First-principles data

Formula	Symmetry	Functional	Result
cubic K2SnF6	No. 225	r2SCAN	cell volume (Z = 4) 592.3 Å³
monoclinic KLiF2	No. 15	r2SCAN	cell volume 452.5 Å³; number of atoms in the cell 32